First-principles data

compound	symmetry	theory	result
RbNiFeF7	P4mm	r2SCAN	unit cell volume 145.2 Å³; number of formula units Z 1
Al2AsSb	P-4m2	SCAN	unit cell volume 103.4 Å³; number of formula units Z 1
alpha2-Ti3Al	-	MEAM (force field)	unit cell volume 135.8 Å³; number of atoms in the cell 8
BeNa2SiTeSe3	P1	PBEsol	unit cell volume 196.2 Å³; number of atoms in the cell 8
Zr2N2O	I4/mmm	r2SCAN	unit cell volume (10 atoms) 178.0 Å³
ordered V2NbMo0.5W0.5Se8	Amm2	r2SCAN+rVV10	unit cell volume (48 atoms) 1009 Å³
Sb2V2P3Cl3	Pmm2	MACE-MPA-0 (machine-learned potential)	unit cell volume 248.2 Å³; number of atoms in the cell 10
Zn11Ga6Ti6O32	R-3m	HSE06	unit cell volume (hexagonal axes) 1774 Å³; number of atoms in the cell 165
WMoS2Se2	P3m1	LDA	unit cell volume 109.5 Å³; number of formula units Z 1
Hf2Ga3Si	Fddd	r2SCAN	unit cell volume (Z = 8) 831.3 Å³
corundum-type V2O3	R-3c	r2SCAN+rVV10	unit cell volume (hexagonal axes, Z = 6) 298.0 Å³
SrIrZn2	R3m	r2SCAN+SOC	unit cell volume (hexagonal axes, 12 atoms) 265.2 Å³; volume per atom 22.10 Å³
orthorhombic SnF2	-	PBEsol	unit cell volume 210.3 Å³; number of atoms in the cell 12; volume per atom 17.52 Å³
orthorhombic PtSi	Pnma	PBEsol	unit cell volume (8 atoms) 119.1 Å³
PbMoF6	I4/m	PET-OMat-S (machine-learned potential)	unit cell volume 347.7 Å³; number of atoms in the cell 16
Pb5CdTe6	C2/m	MACE-MPA-0 (machine-learned potential)	unit cell volume (Z = 2) 821.0 Å³
TiPt3Li2	Cmmm	BEEF-vdW	unit cell volume 171.7 Å³; number of atoms in the cell 12
Li6CoFe(CO3)2(PO4)2	Pm	r2SCAN+U	unit cell volume 263.1 Å³; number of atoms in the cell 26
TaTi2SiC4	P3m1	PET-OMat-S (machine-learned potential)	unit cell volume 102.9 Å³; number of atoms in the cell 8; volume per atom 12.86 Å³
Nb5C2N3	R-3m	PET-OMat-S (machine-learned potential)	unit cell volume (hexagonal axes) 337.9 Å³; number of atoms in the cell 30
Cs3VO4	I-42m	PET-MAD-S 1.6 (machine-learned potential)	unit cell volume (Z = 2) 410.7 Å³
HfV2O5	Cc	r2SCAN+U	unit cell volume (Z = 20) 1720 Å³
InB4PAs4	I-4	PBEsol	unit cell volume (Z = 2) 305.2 Å³; volume per atom 15.26 Å³
Hf2ZrRh	P4/mmm	SG4	unit cell volume (Z = 1) 76.84 Å³
CaHN	Pnma	PET-MAD-S 1.6 (machine-learned potential)	unit cell volume (12 atoms) 135.7 Å³
Zr3MoN6	Cmcm	r2SCAN	unit cell volume (40 atoms) 540.8 Å³
WRu5	P-62m	HISS	unit cell volume 80.76 Å³; number of atoms in the cell 6
Ti2CoMg	F-43m	PET-OMat-S (machine-learned potential)	unit cell volume (16 atoms) 245.3 Å³; volume per atom 15.33 Å³
NbIn31Sb32	P-43m	r2SCAN+rVV10	unit cell volume 2214 Å³; number of atoms in the cell 64; volume per atom 34.59 Å³
SrLa2AlC	P4/mmm	PBEsol	unit cell volume (Z = 1) 138.2 Å³; volume per atom 27.64 Å³
RuFe	Pm-3m	MACE-MPA-0 (machine-learned potential)	unit cell volume 26.05 Å³; number of atoms in the cell 2
Li3Ca3Bi2Sb	P-62m	r2SCAN+rVV10	unit cell volume 231.8 Å³; number of atoms in the cell 9